Simulation summary

compound  space group  method  result
AsCeO2Y  I4mm, tetragonal  DFT (r2SCAN)  electron mass (in the ab plane) 10 m_e; electron mass (along c) 15 m_e
C30H34  P-1  r2SCAN+rVV10  electron mass (at 10° from [1−10]) 1.4 m_e; electron mass (at 31° from a) 2.5 m_e
Na2EuSiO4  I-42m  DFT (r2SCAN)  electron mass (in the ab plane) 0.42 m_e; electron mass (along c) 0.47 m_e
FeLi2O6Te  P1, triclinic  r2SCAN+U  electron mass (along c) 1.6 m_e; electron mass (at 5° from a) 7.6 m_e